r2SCAN run on Pd6P in P21/c, (021) surface finished: work function = 5.0 eV
r2SCAN run on LiPd2Tl in I4/mmm, (001) surface, ending in half a plane of LiTl over 2 Pd finished: work function = 3.6 eV
r²SCAN+rVV10 run on ZrTl3 in I4/mmm, (114) facet finished: work function = 4.0 eV
HSEsol run on Sc2TiZn3 in P4/mmm, (110) facet, 6.9-Å-thick slab finished: work function = 4.0 eV
r2SCAN run on TaTcO4 in I41md, (100) facet finished: work function = 4.7 eV
HSE06 run on PdNi5 in P-62m, (10-10) facet, 3.8-Å-thick slab (remark: doubtful) finished: work function = 4.1 eV
r2SCAN run on LiFe6Ge4 in R-3m, (10-11) facet, top layer a half layer of Li, then FeGe finished: work function = 4.2 eV
r2SCAN run on BaCa14Mg in Amm2, (100) facet, top layer BaCa2Mg, then Ca finished: work function = 2.8 eV